DFT results

We ran r2SCAN on Ruddlesden-Popper Sr2SnO4 (I4/mmm) and found that its εs is 22.6.